r2SCAN predicts that Au2CaLa (P21/m) has a reflectivity for light of wavelength 450 nm of 30 %, a reflectivity for light of wavelength 550 nm of 56 %, a reflectivity for light of wavelength 633 nm of 60 % and a reflectivity for light of wavelength 650 nm of 60 %.
r2SCAN gives AlAuCu2Se4 (I-42m) a reflectivity for light of wavelength 450 nm of 13 %, a reflectivity for light of wavelength 550 nm of 6 %, a reflectivity for light of wavelength 633 nm of 11 % and a reflectivity for light of wavelength 650 nm of 25 %.
r2SCAN gives AlCuNi (Cmcm) a reflectivity for light of wavelength 450 nm of 33 %, a reflectivity for light of wavelength 550 nm of 56 %, a reflectivity for light of wavelength 633 nm of 65 % and a reflectivity for light of wavelength 650 nm of 66 %.
r2SCAN predicts that L12 Fe3Ge has a reflectivity for light of wavelength 450 nm of 50 %, a reflectivity for light of wavelength 550 nm of 60 %, a reflectivity for light of wavelength 633 nm of 63 % and a reflectivity for light of wavelength 650 nm of 63 %.
r2SCAN gives Al3Si4Y2 (Cmce) a reflectivity for light of wavelength 450 nm of 62 %, a reflectivity for light of wavelength 550 nm of 64 %, a reflectivity for light of wavelength 633 nm of 64 % and a reflectivity for light of wavelength 650 nm of 64 %.
r2SCAN gives Pd9Sc2Ti (P4/mmm) a reflectivity for light of wavelength 450 nm of 62 %, a reflectivity for light of wavelength 550 nm of 56 %, a reflectivity for light of wavelength 633 nm of 59 % and a reflectivity for light of wavelength 650 nm of 60 %.
r2SCAN gives HfSc7 (Fm-3m) a reflectivity for light of wavelength 450 nm of 43 %, a reflectivity for light of wavelength 550 nm of 50 %, a reflectivity for light of wavelength 633 nm of 55 % and a reflectivity for light of wavelength 650 nm of 56 %.
r2SCAN predicts that Ge3Mg6Sr2 (P-62m) has a reflectivity for light of wavelength 450 nm of 49 %, a reflectivity for light of wavelength 550 nm of 48 %, a reflectivity for light of wavelength 633 nm of 46 % and a reflectivity for light of wavelength 650 nm of 45 %.